First-principles data

| Formula | Symmetry | System | Theory | Remark | Result |
|---|---|---|---|---|---|
| orthorhombic B2C6Li3 | #42 | - | DFT-PBEsol | - | heat of formation -0.21 eV/atom |
| monoclinic rhodium tin phosphide Rh4Sn3P | #6 | 119Sn Mössbauer effect | DFT-r2SCAN | - | ⟨δ⟩ relative to CaSnO3 or SnO2 1.75 mm/s |
| monoclinic intermetallic AgCu4 | #12 | - | DFT-r2SCAN | - | cell volume per atom 12.6 Å³/atom |
| BaAgB9O15 | R3c | at 300 K | DFT-r2SCAN | - | median phonon group velocity (heat-carrying modes, κ_max direction) 2.6 km s⁻¹ |
| monoclinic ordered Pd5Zn0.5Cd0.5 | #12 | - | DFT-HSE06 | - | computed band gap 0.00 eV |
| Sr2GaSn | Amm2 | 119Sn Mössbauer spectrum | DFT-r2SCAN | - | chemical isomer shift of tin relative to SnO2 or CaSnO3 1.89 mm/s; Sn quadrupole splitting 0.73 mm/s; electric field gradient (EFG) Vzz at tin nuclei -7.76 ×10²¹ V/m²; ηQ(Sn) 0.95 |
| rhombohedral O12P3VZr | #161 | - | DFT-r2SCAN | - | electric field gradient (EFG) Vzz at zirconium nuclei 6.78 ×10²¹ V/m²; ηQ(Zr) 0.00; Zr quadrupolar coupling constant CQ (absolute value) 28.9 MHz; highest-frequency Zr NQR line 8.66 MHz; electric field gradient (EFG) Vzz at vanadium nuclei 0.152 ×10²¹ V/m²; ηQ(V) 0.00 |
| tetragonal yttrium nickel palladium germanide Y2Ni3PdGe4 | #115 | - | DFT-r2SCAN | - | electron occupation of the 4d subshell per yttrium atom 2.1; Y 4d-band center vs. EF (occupied states) -2.78 eV; electron occupation of the 3d subshell per nickel atom 8.9; Ni 3d-band center vs. EF (occupied states) -2.21 eV; electron occupation of the 4d subshell per palladium atom 9.2; Pd 4d-band center vs. EF (occupied states) -3.85 eV |
| tetragonal calcium iridium arsenide CaIr2As2 | #129 | - | DFT-r2SCAN | - | real relative permittivity (n² − k²) at 633 nm -2.5; ε2 at 633 nm 17 |
| NaPbCl3 | Pm | - | SevenNet-0 (machine-learned potential) | - | cell volume per atom 35.0 Å³/atom |
| monoclinic Ga3InN2Sb2 | #5 | substitutional Zn on the In site, 1/4 substitution | DFT-HSE06 | - | ΔE_sub 0.32 eV |
| LaCu3O4 | Pm-3n | - | r2SCAN+U | - | average La Bader charge 2.13 e; average Cu Bader charge 0.88 e; average O Bader charge -1.20 e |
| V0.75Sn0.25O2 | Pmma | random alloy | r2SCAN+U | The cell didn't keep the structure that is given, since the atoms of one kind of site moved 0.18 Å together, so its values are those of a distorted form | average length of the vanadium–oxygen bonds in this structure 1.95 Å; average length of the tin–oxygen bonds in this structure 2.04 Å |
| orthorhombic cadmium zinc selenide CdZn2Se3 | #44 | 2 GPa | DFT-HSE06 | - | computed lowest direct band-gap energy E_dir 2.087 eV |
| SrPd4Te2 | P42/mnm | - | DFT-r2SCAN | - | Drude plasma frequency 3.06 eV; Fermi-surface rms average of vF 4.00 ×10⁵ m/s; resistivity–mean free path product (ρλ) 22.7 ×10⁻¹⁶ Ω m²; minimum plasma frequency 1.82 eV; ħω_p (max) 4.64 eV; product of bulk resistivity and mean free path (ρ0λ) along the optimal axis 10.2 ×10⁻¹⁶ Ω m² |
| orthorhombic intermetallic Zr3PtAl3 | #63 | - | DFT-r2SCAN | - | stiffness coefficient c11 151 GPa; stiffness coefficient c12 106 GPa; stiffness coefficient c13 121 GPa; stiffness coefficient c22 237 GPa; stiffness coefficient c23 48.0 GPa; stiffness coefficient c33 225 GPa |